DFT results

crystal & symmetry & system & functional & remark & result \\
\hline
rhombohedral Ba₂TiNbS₆ & R3̄m & - & r2SCAN & - & rate of change of the band gap with pressure -29.8 meV/GPa; calculated band-gap deformation potential dE_g/d ln V 1.78 eV; calculated hydrostatic deformation potential of the lowest direct gap (dE/d ln V) 1.12 eV; K 59.8 GPa \\
tetragonal Hf₃Ge₂ & P4/mbm & - & r2SCAN & - & V/N 18.8 A^3/atom \\
tetragonal Ca₂Ti₄O₇ & I4/mmm & - & r2SCAN & - & ΔH_f -3.03 eV atom⁻¹ \\
triclinic C₁₄H₁₀N₄O₄ & P1̄ & - & HISS & - & calculated minimum vertical band gap 5.043 eV \\
orthorhombic La₂ZnSi & Amm2 & keeping the La₂AlSi lattice & HSE06 & - & calculated VBM–CBM gap 0.00 eV \\
tetragonal Pd₇InSb₂ & I4/mmm & V_Pd⁰ (8-fold site), 30 atoms/cell & MVS & - & density of states within about 0.4 eV of the Fermi energy 0.363 states/eV per atom \\
Tm2Au2Sn & P42/mnm & - & r2SCAN & metallic, and in good metals electrons carry most of the heat & Wiedemann–Franz electronic thermal conductivity at room temperature 19 W/m·K; ratio of bulk modulus to shear modulus 2.25; longitudinal elastic wave velocity (v_l) 3.46 km/s; transverse sound velocity 1.83 km/s; Debye-averaged speed of sound 2.04 km/s; Debye characteristic temperature 216 K; κ_ph,min 0.50 W/m·K \\
Hf(S₀.₆₂₈O₀.₃₇₂)₂ & P3̄m1 & random-alloy phase & HSE06 & - & calculated VBM–CBM gap 2.73 eV \\
cubic Fr₂RbYBr₆ & Fm3̄m & - & r2SCAN+rVV10 & - & electric field gradient V_zz at Fr 0.00 ×10²¹ V/m²; electric field gradient V_zz at Rb 0.00 ×10²¹ V/m²; electric field gradient V_zz at Y 0.00 ×10²¹ V/m²; electric field gradient V_zz at Br 5.46 ×10²¹ V/m²; η_Q(Br) 0.00; absolute value of the nuclear quadrupole coupling constant of bromine 40.8 MHz \\
Ra2GdUO6 & Fm-3m & - & r2SCAN+U & - & electric field gradient V_zz at Ra 0.00 ×10²¹ V/m²; electric field gradient V_zz at Gd 0.00 ×10²¹ V/m²; electric field gradient V_zz at U 0.00 ×10²¹ V/m²; electric field gradient V_zz at O -1.43 ×10²¹ V/m²; η_Q(O) 0.00; absolute value of the nuclear quadrupole coupling constant of oxygen 0.888 MHz \\
orthorhombic ErCoC₂ & Amm2 & - & r2SCAN & - & 1D u_rms(Er) at 298 K 0.063 Å; 1D u_rms(Co) at 298 K 0.062 Å; 1D u_rms(C) at 298 K 0.068 Å \\
trigonal RbTlSe & P3m1 & - & HSE06 & - & calculated VBM–CBM gap 1.98 eV \\
tetragonal Mg₂In₅ & I4/mmm & - & r2SCAN & - & worst-axis ρ_0λ 31.0 ×10⁻¹⁶ Ω m² \\
rhombohedral CaIr(BO₃)₂ & R3̄ & - & r2SCAN shifted to the HSE06 gap & - & calculated absorption onset energy minus bandgap 0.14 eV; energy at which direct absorption first reaches 10 per micrometre 1.94 eV; 589 nm absorption coefficient due to k-conserving transitions 29 per μm; maximum theoretical PV efficiency for a 0.5-micrometer-thick absorber (direct absorption only) 17.2 % \\
BaMgGeS4 & P21/m & - & r2SCAN + SOC & - & valence-band spin splitting Δ_v 0.00 meV; coefficient α of the SOC-induced valence-band spin splitting 0.00 eV Å; spin-orbit-induced spin splitting in the conduction band 0.00 meV; SOC-induced spin-splitting parameter α (conduction band) 0.00 eV Å \\
tetragonal Rb₂PaUO₆ & P4/mmm & - & r2SCAN & - & m_e* in the ab plane 1.7 m_0 \\